r2SCAN run on Ba3Ge4Ta6O26 (P-62m) finished: unit cell volume = 566.7 Å³, number of formula units Z = 1, volume per atom = 14.53 Å³
r2SCAN+SOC run on Mg4ZnS3Se2 (R3m) finished: unit cell volume (hexagonal axes, 30 atoms) = 702.1 Å³, volume per atom = 23.40 Å³
PBEsol run on PtSiTi (F-43m) finished: unit cell volume = 199.1 Å³, number of atoms in the cell = 12
MACE-MPA-0 (machine-learned potential) run on N8Sc7Zr (Fm-3m) finished: unit cell volume = 740.3 Å³, number of formula units Z = 4
PET-OMat-S+D3(BJ) (machine-learned potential) run on BaCu2IP (I4mm) finished: unit cell volume = 234.4 Å³, number of atoms in the cell = 10
optB88-vdW run on GaSb4Y2 (P-4m2) finished: unit cell volume (Z = 1) = 198.3 Å³, volume per atom = 28.33 Å³
r2SCAN run on Cu5Si3 (C2/m) finished: unit cell volume = 2098 Å³, number of formula units Z = 20, volume per atom = 13.11 Å³
MACE-MPA-0 (machine-learned potential) run on BiLiO6Pb2 (P4/mmm) finished: unit cell volume (10 atoms) = 152.5 Å³